C3Si3N8 (Pm)
functional: PET-OMat-S (machine-learned potential)
unit cell volume: 118.1 Å³
number of formula units Z: 1
volume per atom: 8.438 Å³

Pr2Co2Al (C2/c)
functional: DFT-r2SCAN
unit cell volume: 414.2 Å³
number of atoms in the cell: 20

Sr2PdHgO4 (P4/mmm)
functional: SevenNet-0 (machine-learned potential)
cell volume: 151.0 Å³
number of atoms in the cell: 8
volume per atom: 18.88 Å³

Ag2PbSeTe2 (Cmc21)
functional: DFT-PBEsol
unit cell volume (Z = 4): 757.9 Å³

ordered Mg0.5Hg0.5Se (P-4m2)
functional: DFT-PBEsol
unit cell volume: 109.7 Å³
number of atoms in the cell: 4

Mg3PCl3 (Pm-3m)
functional: PET-OMat-S (machine-learned potential)
unit cell volume: 143.9 Å³
number of atoms in the cell: 7

GaMo4S8 (R3m)
functional: DFT-r2SCAN
cell volume V (hexagonal axes, 39 atoms): 703.6 Å³

rhombohedral perovskite lanthanum aluminate
functional: LAK
volume of the unit cell (hexagonal axes, 30 atoms): 334.5 Å³
volume per atom: 11.15 Å³

Cd3Zn3TeS2Se3 (P31m)
functional: PET-OMat-S (machine-learned potential)
cell volume (Z = 1): 316.6 Å³
volume per atom: 26.38 Å³

Mn2Ni4InGa (R-3m)
functional: PET-OMat-S (machine-learned potential)
unit cell volume (hexagonal axes): 311.0 Å³
number of formula units Z: 3

AgPd5Cd2 (I4/mmm)
functional: DFT-r2SCAN
cell volume: 260.4 Å³
number of formula units Z: 2

CrUO4 (chromium uranate) (Pbcn)
functional: r2SCAN+U
unit cell volume: 293.3 Å³
number of formula units Z: 4
volume per atom: 12.22 Å³

Ba2TiO4 (barium orthotitanate) (C2/m)
functional: DFT-r2SCAN
cell volume V: 495.3 Å³
number of formula units Z: 4

Hg3Te2S (C2)
functional: r2SCAN+rVV10
conventional cell volume (Z = 2): 347.2 Å³
volume per atom: 28.93 Å³

CaBe2N2 (P-3m1)
functional: DFT-HSE06
volume of the conventional unit cell (5 atoms): 45.20 Å³

Hg3Be2Se5 (R3m)
functional: SevenNet-0 (machine-learned potential)
unit-cell volume (hexagonal axes, 30 atoms): 750.6 Å³

KAgPbN2 (P-4m2)
functional: DFT-PBE
unit cell volume (5 atoms): 116.5 Å³

UCoAs2 (P4/nmm)
functional: DFT-r2SCAN
cell volume V (8 atoms): 145.0 Å³

MgCoGe (Imma)
functional: DFT-r2SCAN
unit-cell volume: 173.4 Å³
number of atoms in the cell: 12

CsLiTl2O4 (R3m)
functional: DFT-r2SCAN
cell volume V (hexagonal axes): 375.8 Å³
number of atoms in the cell: 24

TiHfSiGe (Pmmm)
functional: DFT-PBE
unit cell volume (8 atoms): 136.6 Å³

MgSnPAs (Cc)
functional: revPBE0
cell volume: 423.7 Å³
number of formula units Z: 4
volume per atom: 26.48 Å³

Ti2CoN2 (I4/mmm)
functional: DFT-r2SCAN
cell volume V: 99.54 Å³
number of formula units Z: 2
volume per atom: 9.954 Å³

TaNi3 (Fmmm)
functional: DFT-r2SCAN
unit cell volume (Z = 4): 192.5 Å³